DFT results

Cd2HgZnTe4 (Pm), neutral Te vacancy (next to 3 Cd and 1 Zn), 32-atom cell / r²SCAN / mean outward shift of the defect site's first shell of neighbours -0.314 Å / largest shift of a host atom 1.393 Å